Simulation summary

crystal & space group & method & QP weight at the VBM & quasiparticle weight at the conduction band minimum \\
\hline
SrYCuTe2S & Cmcm & GW (G₀W₀@r2SCAN) & 0.75 & 0.78 \\
chalcopyrite CuAlSe2 & - & GW (G₀W₀@r2SCAN) & 0.72 & 0.80 \\
Ag2InGaTe4 & I-4 & GW (G₀W₀@r2SCAN) & 0.75 & 0.77 \\
wurtz-stannite Cu2HgSiS4 & - & GW (G₀W₀@r2SCAN) & 0.70 & 0.77 \\
Fe2CrSi & Fm-3m & GW (G₀W₀@r2SCAN) & 0.66 & 0.68 \\